We ran DFT (r2SCAN) on TiV3Zn2C2 (P3m1) and found that its energy above the convex hull is 45 meV atom⁻¹, its crystal binding energy relative to isolated atoms is 5.07 eV per atom, its Fermi-level density of states is 0.65 per eV per atom, its Sommerfeld constant without mass enhancement is 12.24 mJ/(mol K²) and its crystal density is 6.03 g cm⁻³.
When Hf8Pd3Zn (P4/mmm) is calculated with DFT (r2SCAN), the energy above the convex hull is 0.0 meV atom⁻¹, the crystal binding energy relative to isolated atoms is 5.83 eV per atom, the Fermi-level density of states is 0.55 per eV per atom, the Sommerfeld constant without mass enhancement is 15.6 mJ/(mol K²), the crystal density is 12.98 g cm⁻³ and the energy of formation including the spin-orbit interaction is -0.443 eV per atom.
We ran DFT (r2SCAN) on NiSi2 (Cmce) and found that its energy above the convex hull is 76 meV atom⁻¹, its crystal binding energy relative to isolated atoms is 4.94 eV per atom, its Fermi-level density of states is 0.31 per eV per atom, its Sommerfeld constant without mass enhancement is 2.19 mJ/(mol K²) and its crystal density is 5.03 g cm⁻³. Measurements on NiSi2 (Fm-3m) find a density of 4.8 g/cm³ (300 K).
When Ca2Zn5Ge3 (P-4m2) is calculated with DFT (r2SCAN), the energy above the convex hull is 135 meV atom⁻¹, the crystal binding energy relative to isolated atoms is 2.58 eV per atom, the Fermi-level density of states is 0.33 per eV per atom, the Sommerfeld constant without mass enhancement is 7.7 mJ/(mol K²) and the crystal density is 5.38 g cm⁻³.
When NbCuGaAl (Pmmm) is calculated with DFT (r2SCAN), the energy above the convex hull is 29 meV atom⁻¹, the crystal binding energy relative to isolated atoms is 4.55 eV per atom, the Fermi-level density of states is 0.22 per eV per atom, the Sommerfeld constant without mass enhancement is 2.04 mJ/(mol K²) and the crystal density is 7.16 g cm⁻³.
We ran DFT (r2SCAN) on Ca3RhAg (Fmmm) and found that its energy above the convex hull is 26 meV atom⁻¹, its crystal binding energy relative to isolated atoms is 3.22 eV per atom, its Fermi-level density of states is 0.48 per eV per atom, its Sommerfeld constant without mass enhancement is 5.70 mJ/(mol K²) and its crystal density is 4.25 g cm⁻³.
We ran DFT (r2SCAN) on La8GaGe2 (C2/m) and found that its energy above the convex hull is 86 meV atom⁻¹, its crystal binding energy relative to isolated atoms is 4.30 eV per atom, its Fermi-level density of states is 0.88 per eV per atom, its Sommerfeld constant without mass enhancement is 22.8 mJ/(mol K²) and its crystal density is 6.52 g cm⁻³.
We ran DFT (r2SCAN) on Hf2CrGe2 (P4/mbm) and found that its energy above the convex hull is 77 meV atom⁻¹, its crystal binding energy relative to isolated atoms is 5.31 eV per atom, its Fermi-level density of states is 0.60 per eV per atom, its Sommerfeld constant without mass enhancement is 7.05 mJ/(mol K²), its crystal density is 10.6 g cm⁻³ and its energy of formation including the spin-orbit interaction is -0.515 eV per atom.
When Ti5Si3 (I4/mcm) is calculated with DFT (r2SCAN), the energy above the convex hull is 47 meV atom⁻¹, the crystal binding energy relative to isolated atoms is 5.43 eV per atom, the Fermi-level density of states is 0.68 per eV per atom, the Sommerfeld constant without mass enhancement is 12.88 mJ/(mol K²) and the crystal density is 4.37 g cm⁻³. In experiments on Ti5Si3 (hexagonal, P63/mcm), the density is 4.31 g/cm³.
We ran DFT (r2SCAN) on Mg3NiAl3Si2 (P-62m) and found that its energy above the convex hull is 51 meV atom⁻¹, its crystal binding energy relative to isolated atoms is 3.56 eV per atom, its Fermi-level density of states is 0.18 per eV per atom, its Sommerfeld constant without mass enhancement is 3.78 mJ/(mol K²) and its crystal density is 3.02 g cm⁻³.
We ran DFT (r2SCAN) on CaY3 (P4/mmm) and found that its energy above the convex hull is 112 meV atom⁻¹, its crystal binding energy relative to isolated atoms is 3.50 eV per atom, its Fermi-level density of states is 1.51 per eV per atom, its Sommerfeld constant without mass enhancement is 14.24 mJ/(mol K²) and its crystal density is 3.59 g cm⁻³.
When NbSb (P2_13) is calculated with DFT (r2SCAN), the energy above the convex hull is 120 meV atom⁻¹, the crystal binding energy relative to isolated atoms is 4.72 eV per atom, the Fermi-level density of states is 0.77 per eV per atom, the Sommerfeld constant without mass enhancement is 3.62 mJ/(mol K²), the crystal density is 8.87 g cm⁻³ and the energy of formation including the spin-orbit interaction is -0.234 eV per atom.